DFT results

r2SCAN gives HfNi₁₂Zn₃ (P4/mmm, #123) an average interband ε2 from 800 to 2500 nm of 54.6, a ⟨σ_abs⟩/V over the 700–1350 nm band for a small sphere in H₂O of 3.4 μm² per μm³ and a ⟨σ_abs⟩/V over the 400–700 nm band for a small sphere in H₂O of 16.1 μm² per μm³.

r2SCAN gives BaNi₂Si₂ (Cmcm, #63) an average interband ε2 from 800 to 2500 nm of 18.8, a ⟨σ_abs⟩/V over the 700–1350 nm band for a small sphere in H₂O of 7.3 μm² per μm³ and a ⟨σ_abs⟩/V over the 400–700 nm band for a small sphere in H₂O of 21.5 μm² per μm³.